## amorphous C82Si18 at 2.931 g/cm³
r2SCAN+rVV10 results
remark: a learned potential made the glass; this method failed its lab check; its conductivities tend to be low
Allen-Feldman thermal conductivity (100 K): 0.441 W/(m K)
Allen-Feldman thermal conductivity (150 K): 0.763 W/(m K)
Allen-Feldman thermal conductivity (200 K): 1.04 W/(m K)
Allen-Feldman thermal conductivity (250 K): 1.27 W/(m K)
Allen-Feldman thermal conductivity (400 K): 1.72 W/(m K)
Allen-Feldman thermal conductivity (500 K): 1.88 W/(m K)

## tetragonal CdP2
r²SCAN results
density: 4.13 g/cm³
energy above competing phases: -46 meV/atom
cohesive energy: 2.82 eV/atom
experimental value: CdP2 (tetragonal): density 4.19 g/cm³

## Mg2Pd6B (Fm-3m)
r²SCAN results
formation energy: -0.6 eV per atom

## ZnSnAs2(100) [I-42d]/AlGaAs2(001) [P-4m2] [zincblende (100)] interface, coincidence cell 4
r2SCAN+rVV10 results
remark: not checked against measurements
valence offset (film less substrate): 0.37 eV
conduction offset (film less substrate): -0.73 eV

## Zn2GeTe4 (I-42m, tetragonal)
r2SCAN+rVV10 results
shear modulus: 20 GPa
Young's modulus: 50 GPa

## Ag5PTe2S4 (Amm2, orthorhombic), conduction electrons
r2SCAN with spin–orbit coupling results
remark: The undoped crystal's own electrons and holes change the coefficient by 10 μV/K or more up to 10²⁰ per cm³ at 300 K, up to 10²⁰ at 600 K and up to 10²⁰ at 900 K, and the second set's often at heavier doping and lower temperature too. Those values hang on the overlap, and on giving electrons and holes the same relaxation time. r2SCAN can close a real gap. HSE06 gives these bands a gap of 0.16 eV
Seebeck coefficient at 900 K (doping 1e+18 per cm³): -60 μV/K
Seebeck coefficient at 900 K (doping 1e+19 per cm³): -62 μV/K
Seebeck coefficient at 900 K (doping 1e+20 per cm³): -72 μV/K
Seebeck coefficient at 900 K (doping 1e+21 per cm³): -12 μV/K

## Ti2CSb (R-3m)
r²SCAN results
states at the Fermi level: 0.76 per eV per atom

## SmCrTeO6 (P-31c, trigonal), at 300 kelvin
r2SCAN+U results
frequency below which heat is carried in 100 nm grains (50%): 89 cm-1
frequency below which heat is carried in 100 nm grains (90%): 327 cm-1

## CoS2 (Pa-3), (201) surface
r²SCAN results
work function: 5.2 eV

## Na2Y2SnS6 (C2/m)
r²SCAN results
hole mass (along b): 0.86 m_e
hole mass (at 7° from the normal to the bc plane): 2.0 m_e
hole mass (at 7° from c): 2.7 m_e

## Ca3YSe4 (Cmmm, orthorhombic)
r2SCAN+rVV10, for the best-conducting or the mean polarisation results
photon energy at which transitions between bands give an ε2 of 1 for the best-conducting or the mean polarisation: 3.67 eV
energy of the lowest plasmon for the best-conducting or the mean polarisation: 1.51 eV

## Mn2As3P5 (P1)
HSE results
calculated smallest direct gap: 1.600 eV

## Sc2MgGa (P4/mmm)
r²SCAN results
log moment slope with log volume: 1.31
hydrostatic bulk modulus: 66.1 GPa

## HfTi4N4 (I4/m, tetragonal)
r²SCAN results
calculated band gap: 0.0 eV

## Sn2AsP (Amm2, orthorhombic)
r²SCAN results
remark: metallic, and in good metals electrons carry most of the heat
bulk over shear modulus: 1.67
longitudinal sound speed: 4.32 km/s
transverse sound speed: 2.49 km/s
mean sound speed: 2.77 km/s
Debye temperature: 287 K
minimum lattice thermal conductivity: 0.63 W/(m K)

## Ni8IrS8 (Fm-3m)
r²SCAN results
states at Fermi level with spin-orbit coupling: 0.68 per eV per atom
cohesive energy with spin-orbit coupling: 4.37 eV/atom

## Cu2Ga2TeS3 (C2)
r²SCAN results
bulk over shear modulus: 2.12
longitudinal sound speed: 4.97 km/s
transverse sound speed: 2.67 km/s
mean sound speed: 2.98 km/s
Debye temperature: 324 K
minimum lattice thermal conductivity: 0.76 W/(m K)

## ScZr2Ru4Al (R-3m, rhombohedral)
r²SCAN results
volume: 16 Å³ per atom

## BaMgNiF6 (P-31c, trigonal), (10-10) surface, outermost layer a half-occupied layer of Ba2F4, subsurface MgNi, from the bulk band edges
HSE results
surface electron affinity: 0.9 eV

## KO (Cmce, orthorhombic), uniaxially strained by -0.75% along [100]
HSE06+BSE results
binding energy of the lowest direct exciton: 2.596 eV
energy of the lowest bright exciton: 3.177 eV

## CuRhF6 (R-3, rhombohedral)
r²SCAN results
remark: without LO-TO splitting
highest zone-center phonon frequency: 550 cm⁻¹

## Ge2SeS (Pmc21, orthorhombic)
r2SCAN+rVV10 and r2SCAN results
remark: signs depend on the cell's orientation
piezoelectric stress coefficient (e15): -0.05 C/m²
piezoelectric stress coefficient (e24): -0.01 C/m²
piezoelectric stress coefficient (e31): 0.05 C/m²
piezoelectric stress coefficient (e32): -0.02 C/m²
piezoelectric stress coefficient (e33): -0.54 C/m²

## C16H13NO5S2Se (P21, monoclinic)
r2SCAN+rVV10 results
mean electron effective mass: 8.80 electron masses

## thortveitite-type In2Si2O7
r²SCAN results
rms displacement along one axis at 0 K (In): 0.033 Å
rms displacement along one axis at 0 K (Si): 0.039 Å
rms displacement along one axis at 0 K (O): 0.056 Å

## SrAg2Sb2 (P4/nmm, tetragonal)
r2SCAN+rVV10 results
resistivity times mean free path along worst axis: 148 ×10⁻¹⁶ Ω m²

## K2ScSi4O10F (I4/m, tetragonal)
r²SCAN results
rms displacement at 298 K (K, c): 0.116 Å
rms displacement at 298 K (K, perpendicular to c): 0.122 Å
rms displacement at 298 K (Sc, c): 0.065 Å
rms displacement at 298 K (Sc, perpendicular to c): 0.072 Å
rms displacement at 298 K (Si, c): 0.074 Å
rms displacement at 298 K (Si, perpendicular to c): 0.072 Å

## rhombohedral Ca3SiO5 (R3m)
r²SCAN results
elastic constant (C11): 199 GPa
elastic constant (C12): 86.9 GPa
elastic constant (C13): 60.4 GPa
elastic constant (C33): 172 GPa
elastic constant (C44): 48.6 GPa
elastic constant (C14): -3.4 GPa

## SrMoF6 (I4/m), +1% uniaxial strain along [110]
GGA-PBEsol results
volume: 21 Å³ per atom

## hexagonal La2O3, O self-interstitial complexed with an Y substitutional on La (O_i–Y_La)
HSE results
binding energy (positive if they attract) (Y_La(0) + O_i(0) → Y_La–O_i(0)): 0.24 eV
binding energy (positive if they attract) (Y_La(0) + O_i(-2) → Y_La–O_i(-2)): 0.22 eV

## LaY2Ga6 (P6/mmm, hexagonal)
r²SCAN results
states at the Fermi level: 0.39 per eV per atom

## Al2SiO (I-42d, tetragonal), hole transport
r2SCAN with spin–orbit coupling results
remark: The undoped crystal's own electrons and holes change the coefficient by 10 μV/K or more up to 10²⁰ per cm³ at 300 K, up to 10²¹ at 600 K and up to 10²¹ at 900 K, and the second set's often at heavier doping and lower temperature too. Those values hang on the overlap, and on giving electrons and holes the same relaxation time. r2SCAN can close a real gap. HSE06 gives these bands no gap
highest power factor over relaxation time (300 K): 4.1 ×10¹⁰ W/(m K² s)
highest power factor over relaxation time (600 K): 15 ×10¹⁰ W/(m K² s)
highest power factor over relaxation time (900 K): 28 ×10¹⁰ W/(m K² s)

## TiNbO4 (C2/m)
r2SCAN+U results
mean Bader basin volume (Ti): 8.2 Å³
mean Bader basin volume (Nb): 9.6 Å³
mean Bader basin volume (O): 14.9 Å³